Simulation summary

triclinic CuPdO₃ (P-1) by r2SCAN → effective hole mass at 11 degrees from the direction perpendicular to the a–c plane 1.3 m_0, hole effective mass at 22 degrees from the crystallographic a direction 4.0 m_0, m* of holes at 19° from the c-axis 5.7 m_0
monoclinic Sn₅O₆ (P2₁/c) by r2SCAN+rVV10 → mean Sn on-site force constant 241 N/m, mean O on-site force constant 197 N/m
WSeS (P-6m2), S on Se's site, in the growth that favours it most by r2SCAN+rVV10 with HSE06 band edges → E_form at the VBM (q = 0) -0.08 eV
orthorhombic BaIn₂Sb₄ (Pnma) by r2SCAN → average volume per atom 33 A^3/atom
Ca3OSe2 (C2/c) by r2SCAN → elastic modulus c46 -2.4 GPa
Ba₂Sn₀.₅Zr₀.₅O₄ (I4/mmm), disordered solid solution by HSE06 → energy gap to the conduction band edge at the Γ point 5.07 eV
rhombohedral CsRu(NH₃)₆(ClO₄)₂Cl₂ (R-3) by r2SCAN+rVV10 → mean Cs Bader volume 36.0 Å³, mean Ru Bader volume 12.9 Å³, mean O Bader volume 17.1 Å³, mean N Bader volume 14.0 Å³, mean H Bader volume 3.4 Å³, mean Cl Bader volume 20.0 Å³
CaAg2GeSe4 (I222) by HSE06 with spin–orbit coupling → undoped electrical conductivity over relaxation time along the a axis at 300 K 6.6e-06 ×10¹⁸ per Ω m s, undoped electrical conductivity over relaxation time along the a axis at 600 K 0.0084 ×10¹⁸ per Ω m s, undoped electrical conductivity over relaxation time along the a axis at 900 K 0.12 ×10¹⁸ per Ω m s, intrinsic b-axis conductivity normalised by the relaxation time τ at 300 K 2.2e-06 ×10¹⁸ per Ω m s, intrinsic b-axis conductivity normalised by the relaxation time τ at 600 K 0.0031 ×10¹⁸ per Ω m s, intrinsic b-axis conductivity normalised by the relaxation time τ at 900 K 0.046 ×10¹⁸ per Ω m s
triclinic Ba₆Zn₆Ge₆O₂₃(O₂) (P1) by r2SCAN → density 5.08 g/cm3, E_hull (compound itself excluded from the hull) 37 meV/atom, E_coh per atom 4.87 eV per atom
Mg3Te2Se (Cc), Eu on Mg's site, site 4a at 0 0.07 0 by r2SCAN+rVV10 with HSE06 band edges → ZPL position for electron capture by a center of charge +1 2.57 eV, Franck–Condon relaxation energy on electron trapping by the +1 charge state 0.13 eV, PL peak position for radiative electron capture by the +1 charge state 2.44 eV, full width at half maximum of the emission band at 300 K for electron capture at charge +1 0.20 eV
orthorhombic BaMoO₄ (barium molybdate(VI)) (Cmcm) by HSE06 → average electron effective mass 1.34 m_0
tetragonal FeRh₉Ir₂ (P4/mmm) by r2SCAN → density of states at the Fermi level with spin-orbit coupling 1.02 per eV per atom, atomization energy per atom with SOC 5.43 eV per atom
hexagonal BaZnGeO₄ (barium zinc germanate) (P6₃) by r2SCAN shifted to the HSE06 gap → direct optical absorption onset E_onset at 1 μm⁻¹ 4.94 eV, calculated onset–gap separation (E_onset − E_gap) 0.13 eV, direct optical absorption onset E_onset at 10 μm⁻¹ 5.72 eV, α_dir(589 nm) 0.00 per μm, limiting efficiency of a 0.5-micrometre-thick solar cell based on the direct absorption spectrum 0.0 %
orthorhombic Si (elemental silicon) (P222₁), As substitutional (As_Si) (site 7 of 7), 1/36 substitution by HSE06 (remark: doubtful: it includes the strain energy of another functional's geometry) → substitution energy E_sub 0.7 eV
cubic Ru₂HfSi (Fm-3m), for T = 300 K by r2SCAN → upper cut-off frequency enclosing 50% of the integrated spectral thermal conductivity κ(ω) 97 cm-1, upper cut-off frequency enclosing 90% of the integrated spectral thermal conductivity κ(ω) 211 cm-1
BiAlO3 (Pcca), (001) surface, 19.6 Å film by SOGGA → surface ionisation energy 5.4 eV
orthorhombic Sr₂Ca₅Sn₃N₂ (Cmmm) by r2SCAN → shear modulus G 37.7 GPa, E-modulus 89.6 GPa, Poisson's ratio (μ) 0.19, density 4.13 g/cm3, inverse volume compressibility 47.9 GPa, universal anisotropy index A^U 0.21
B–C–H glass (28 at.% B, 65 at.% C and 7 at.% H, 1.862 g/cc) by r2SCAN+rVV10 (remark: a learned potential made the glass) → minimum thermal conductivity at 300 K (Cahill-Pohl model) 1.7 W/mK, high-temperature minimum thermal conductivity (Cahill model) 2.7 W/mK, longitudinal speed of sound 10.4 km s⁻¹, S-wave velocity 6.05 km s⁻¹
orthorhombic Ba₂Mn₂FeCoP₄ (C222), pressurized to 3 GPa by PET-OMAD-S (machine-learned potential) → average volume per atom 17 A^3/atom
monoclinic Na₃MnCr₂O₆ (C2/m) by r2SCAN+U → total magnetic moment per atom 0.0 μB/atom
Ba5Nb2O9(O2) (C2/c) by r2SCAN → d_NN(O–O) 1.49 Å, distance between the nearest niobium and oxygen atoms 1.89 Å, distance between the nearest barium and oxygen atoms 2.57 Å
rhombohedral RbTaO₃ (rubidium tantalate) (R-3) by HSE06 → total magnetic moment per atom 0.0 μB/atom
rhombohedral CaCoF₆ (R-3m), lattice parameters set to BaCoF₆ values by HSE06 → lowest Γ-point phonon frequency excluding acoustic modes (imaginary reported as negative) -149.0 cm-1
monoclinic Ca₂LaNbO₆ (Pc), Ca antisite on the La site (Ca_La) by r2SCAN with HSE06 band edges → unpaired electron count at charge +1 0.00, unpaired electron count at charge 0 1, unpaired electron count at charge -1 0.00